First-principles data

Crystal  Space group  Method  Remark  Result
KTa0.5Nb0.5O3/LaScO3 heterojunction, coherently strained to (001)-oriented LaScO3  -  a dielectric-dependent hybrid with spin–orbit coupling  -  valence-band edge of KTa0.5Nb0.5O3 above that of LaScO3 0.155 eV; calculated band gap E_g of KTa0.5Nb0.5O3 3.169 eV; calculated band gap E_g of LaScO3 6.168 eV
ordered Ba1.5Sr0.5Si  Pmc21  DFT (r2SCAN)  -  n-type DOS effective mass 0.60 m0; effective density of states in the conduction band at 300 K 1.2e+19 per cm³; energy of the next conduction band above the lowest one 0.53 eV; valence-band hole effective mass 0.82 m0; hole DOS mass m_dh 1.0 m0; valence-band effective DOS at 300 K 2.5e+19 per cm³
tetragonal CsN3  -  DFT (r2SCAN)  -  Pugh's ratio B/G 2.81; longitudinal speed of sound 2.81 km/s; shear-wave speed c_s 1.38 km/s; Debye velocity 1.55 km/s; Debye temperature (Θ_D) 165 K; lower limit of lattice thermal conductivity 0.40 W/m·K
YGa2Al  Pnma  DFT (r2SCAN)  -  resistivity–mean free path product along the worst axis 70.3 ×10⁻¹⁶ Ω m²
ZnPSeS2  C2/m  optB88-vdW  -  calculated bandgap 1.5 eV
Eu(OH)Br·2H2O  P4/nmm  r2SCAN+rVV10  -  calculated bandgap 1.1 eV
Bi2MnTe4  R-3m  r2SCAN+rVV10  without scattering by spins  κ_lat along the a axis at 300 K from the phonon Boltzmann equation in r2SCAN 1.75 W/m·K; lattice contribution to the thermal conductivity along b at 300 K (Boltzmann transport, r2SCAN meta-GGA) 1.75 W/m·K; c-axis lattice thermal conductivity at 300 K from the Boltzmann transport equation with r2SCAN 0.66 W/m·K; isotope-pure κ_ph at T = 300 K, averaged over directions (BTE, r2SCAN) 1.40 W/m·K; largest principal value of the r2SCAN BTE lattice thermal conductivity tensor at 300 K 1.75 W/m·K
Ba3SnO5  P4/ncc  hybrid DFT (HSE06)  -  E_f -2.4 eV atom⁻¹